Computed values

Crystal & Space group & Functional & Result \\
\hline
CsEuI$_2$Cl & P4/mbm & r2SCAN+rVV10 & Eu-projected spin moment magnitude from a calculation with spin-orbit coupling 6.82 Bohr magnetons \\
HfZrFe2 & Fm-3m & r2SCAN & Fe-projected spin moment magnitude from a calculation with spin-orbit coupling 1.23 Bohr magnetons \\
CuSnSbO$_6$ & P4$_2$nm & r2SCAN & Cu-projected spin moment magnitude from a calculation with spin-orbit coupling 1.05 Bohr magnetons \\
RbKMnI4 & P21/m & r2SCAN+U+rVV10 & Mn-projected spin moment magnitude from a calculation with spin-orbit coupling 4.49 Bohr magnetons \\